r2SCAN with HSE06's shift run on non-crystalline Ge0.22Sb0.2Se0.19S0.39 (remark: a learned potential made the glass) finished: refractive index at 1550 nm = 2.823
r²SCAN run on Ni2CuAl3 [P4/mmm, no. 123], (110) facet, Ni2CuAl3-terminated, with Ni2CuAl3 beneath finished: surface energy = 1.55 J/m²
r2SCAN with HSE06 band edges run on Bi6SeO12 [R-3, no. 148], interstitial H atom (H_i), in equilibrium with the phases into which the crystal would decompose (remark: further charges may be stable) finished: formation energy with Fermi level in mid gap = 0.18 eV
r²SCAN run on ZrRhIn [P-62m, no. 189], (10-10) facet finished: work function = 4.10 eV
r²SCAN run on KLiU2S5 [I4/mcm, no. 140] finished: distance to the next valence band of its spin = 0.09 eV
r²SCAN run on HfAg [P4/nmm], (001) surface finished: work function = 4.16 eV
HSE run on Hg2CdSe2S [Imm2, no. 44] finished: calculated least direct gap = 0.49 eV
r²SCAN run on CaHf(SO4)3 [R3c] finished: mean electron mass = 4.60 electron masses
r²SCAN run on La3Pd4Cu4 [Immm, no. 71] finished: wavelength (dip in reflectance) = 440 nm, reflectance (dip in reflectance) = 45 %
r²SCAN run on arsenopyrite-type RuSbTe, (100) facet finished: surface energy = 0.93 J/m²
HSE run on AlN [P42/mnm, no. 136], Be on the Al site (Be_Al) (remark: further charges may be stable) finished: transition level above valence band (0/-1) = 1.19 eV, transition level below conduction band (0/-1) = 4.01 eV
r²SCAN run on Ba2In2O5 [Ima2, no. 46] (remark: signs depend on the cell's orientation) finished: ions' part of the Pockels coefficient (r33) = -2.75 pm/V, ions' part of the Pockels coefficient (r13) = 1.90 pm/V, ions' part of the Pockels coefficient (r51) = 0.88 pm/V, ions' part of the Pockels coefficient (r23) = 0.61 pm/V, ions' part of the Pockels coefficient (r42) = 0.36 pm/V
r2SCAN+rVV10 run on Sr5Bi2Te2S6 [P-3m1], at 300 K finished: frequency below which heat is carried (50%) = 43 cm-1, frequency below which heat is carried (90%) = 122 cm-1
r²SCAN run on La2ON [R-3m, no. 166] finished: energy of formation = -2.38 eV per atom
r2SCAN with HSE06 band edges run on NaLaGa4S8 [Fddd, no. 70], N on the S site (N_S), site 32h at 0.0 0.34 0.5 finished: emission width at 300 K (electron capture at charge 0) = 0.49 eV
r²SCAN run on LaIrGa [P-62m, no. 189] finished: unscreened plasma energy of free electrons = 2.98 eV, least unscreened plasma energy over polarisations = 2.86 eV, lowest plasmon = 14.04 eV, sunlight absorbed by an opaque piece = 42 %, daylight through a 10 nm film = 24 %, width of hyperbolic range = 0.00 eV